formula & space group & case & theory & remark & result \\
\hline
trigonal Se & P3121 & holes & HSE06 with spin–orbit coupling & - & thermopower S with 1e+18 carriers/cm³ at 300 K 623 μV/K; thermopower S with 1e+19 carriers/cm³ at 300 K 424 μV/K; thermopower S with 1e+20 carriers/cm³ at 300 K 228 μV/K; thermopower S with 1e+21 carriers/cm³ at 300 K 55 μV/K \\
α-NaFeO2-type SrHfN$_{2}$ & #166 & p-type transport & r2SCAN with spin–orbit coupling & The undoped crystal's own electrons and holes change the coefficient by 10 μV/K or more up to 10¹⁸ per cm³ at 600 K and up to 10¹⁹ at 900 K, and the second set's often at heavier doping and lower temperature too. Those values, of which some even have their sign reversed, hang on the gap, and on giving electrons and holes the same relaxation time. r2SCAN usually makes a gap too narrow. HSE06 gives these bands a gap of 1.13 eV & thermopower S with 1e+18 carriers/cm³ at 300 K 426 μV/K; thermopower S with 1e+19 carriers/cm³ at 300 K 240 μV/K; thermopower S with 1e+20 carriers/cm³ at 300 K 111 μV/K; thermopower S with 1e+21 carriers/cm³ at 300 K 45 μV/K \\
PbB4O7 & Pmn21 & electrons & HSE06 with spin–orbit coupling & - & thermopower S with 1e+18 carriers/cm³ at 300 K -470 μV/K; thermopower S with 1e+19 carriers/cm³ at 300 K -275 μV/K; thermopower S with 1e+20 carriers/cm³ at 300 K -111 μV/K \\
orthorhombic MgScRhO$_{4}$ & #74 & p-type transport & r2SCAN with spin–orbit coupling & - & thermopower S with 1e+18 carriers/cm³ at 300 K 575 μV/K; thermopower S with 1e+19 carriers/cm³ at 300 K 377 μV/K; thermopower S with 1e+20 carriers/cm³ at 300 K 190 μV/K; thermopower S with 1e+21 carriers/cm³ at 300 K 66 μV/K \\
orthorhombic BiAlO$_{3}$ & #54 & p-type transport & r2SCAN with spin–orbit coupling & - & thermopower S with 1e+18 carriers/cm³ at 300 K 591 μV/K; thermopower S with 1e+19 carriers/cm³ at 300 K 394 μV/K; thermopower S with 1e+20 carriers/cm³ at 300 K 211 μV/K; thermopower S with 1e+21 carriers/cm³ at 300 K 75 μV/K \\
scheelite-type barium tungstate & #88 & p-type transport & r2SCAN with spin–orbit coupling & The holes are so heavy that they may hop rather than move in bands, which the calculation assumes & thermopower S with 1e+18 carriers/cm³ at 300 K 745 μV/K; thermopower S with 1e+19 carriers/cm³ at 300 K 547 μV/K; thermopower S with 1e+20 carriers/cm³ at 300 K 353 μV/K; thermopower S with 1e+21 carriers/cm³ at 300 K 181 μV/K \\
monoclinic GaAlTe$_{3}$ & #9 & p-type transport & HSE06 with spin–orbit coupling & - & thermopower S with 1e+18 carriers/cm³ at 300 K 410 μV/K; thermopower S with 1e+19 carriers/cm³ at 300 K 223 μV/K; thermopower S with 1e+20 carriers/cm³ at 300 K 92 μV/K; thermopower S with 1e+21 carriers/cm³ at 300 K 38 μV/K \\
rhombohedral TlYS$_{2}$ & #166 & p-type transport & r2SCAN with spin–orbit coupling & - & thermopower S with 1e+18 carriers/cm³ at 300 K 375 μV/K; thermopower S with 1e+19 carriers/cm³ at 300 K 188 μV/K; thermopower S with 1e+20 carriers/cm³ at 300 K 58 μV/K \\
InPSeS3 & P1 & holes & HSE06 with spin–orbit coupling & - & thermopower S with 1e+18 carriers/cm³ at 300 K 470 μV/K; thermopower S with 1e+19 carriers/cm³ at 300 K 277 μV/K; thermopower S with 1e+20 carriers/cm³ at 300 K 117 μV/K; thermopower S with 1e+21 carriers/cm³ at 300 K 69 μV/K \\
NaNiIO6 & P312 & electrons & HSE06 with spin–orbit coupling & - & thermopower S with 1e+18 carriers/cm³ at 300 K -696 μV/K; thermopower S with 1e+19 carriers/cm³ at 300 K -498 μV/K; thermopower S with 1e+20 carriers/cm³ at 300 K -303 μV/K; thermopower S with 1e+21 carriers/cm³ at 300 K -129 μV/K \\
monoclinic Zr$_{2}$TiPd$_{4}$As$_{4}$ & #6 & p-type transport & r2SCAN with spin–orbit coupling & The undoped crystal's own electrons and holes change the coefficient by 10 μV/K or more up to 10²⁰ per cm³ at 300 K, up to 10²¹ at 600 K and up to 10²¹ at 900 K, and the second set's often at heavier doping and lower temperature too. Those values, of which some even have their sign reversed, hang on the overlap, and on giving electrons and holes the same relaxation time. r2SCAN can close a real gap. HSE06 gives these bands no gap & thermopower S with 1e+18 carriers/cm³ at 300 K -3 μV/K; thermopower S with 1e+19 carriers/cm³ at 300 K -2 μV/K; thermopower S with 1e+20 carriers/cm³ at 300 K 1 μV/K; thermopower S with 1e+21 carriers/cm³ at 300 K 24 μV/K \\
α-aluminum phosphate & - & p-type transport & HSE06 with spin–orbit coupling & The holes are so heavy that they may hop rather than move in bands, which the calculation assumes & thermopower S with 1e+18 carriers/cm³ at 300 K 773 μV/K; thermopower S with 1e+19 carriers/cm³ at 300 K 574 μV/K; thermopower S with 1e+20 carriers/cm³ at 300 K 376 μV/K; thermopower S with 1e+21 carriers/cm³ at 300 K 180 μV/K \\
tetragonal CaCu$_{2}$Si$_{2}$ & #139 & p-type transport & r2SCAN with spin–orbit coupling & The undoped crystal's own electrons and holes change the coefficient by 10 μV/K or more up to 10²¹ per cm³ at 300 K, up to 10²¹ at 600 K and up to 10²¹ at 900 K, and the second set's often at heavier doping and lower temperature too. Those values hang on the overlap, and on giving electrons and holes the same relaxation time. r2SCAN can close a real gap & thermopower S with 1e+18 carriers/cm³ at 300 K 1 μV/K; thermopower S with 1e+19 carriers/cm³ at 300 K 1 μV/K; thermopower S with 1e+20 carriers/cm³ at 300 K 1 μV/K; thermopower S with 1e+21 carriers/cm³ at 300 K 1 μV/K \\
SrIn2N2 & P63/mmc & electrons & r2SCAN with spin–orbit coupling & The undoped crystal's own electrons and holes change the coefficient by 10 μV/K or more up to 10¹⁸ per cm³ at 900 K, and the second set's often at heavier doping and lower temperature too. Those values hang on the gap, and on giving electrons and holes the same relaxation time. r2SCAN usually makes a gap too narrow. HSE06 gives these bands a gap of 1.12 eV & thermopower S with 1e+18 carriers/cm³ at 300 K -225 μV/K; thermopower S with 1e+19 carriers/cm³ at 300 K -79 μV/K; thermopower S with 1e+20 carriers/cm³ at 300 K -21 μV/K \\
AuSb2S2 & P21/m & electrons & HSE06 with spin–orbit coupling & - & thermopower S with 1e+18 carriers/cm³ at 300 K 2 μV/K; thermopower S with 1e+19 carriers/cm³ at 300 K 2 μV/K; thermopower S with 1e+20 carriers/cm³ at 300 K 2 μV/K; thermopower S with 1e+21 carriers/cm³ at 300 K 2 μV/K \\
orthorhombic Sc$_{3}$VO$_{7}$ & #20 & p-type transport & HSE06 with spin–orbit coupling & - & thermopower S with 1e+18 carriers/cm³ at 300 K 563 μV/K; thermopower S with 1e+19 carriers/cm³ at 300 K 366 μV/K; thermopower S with 1e+20 carriers/cm³ at 300 K 186 μV/K; thermopower S with 1e+21 carriers/cm³ at 300 K 90 μV/K \\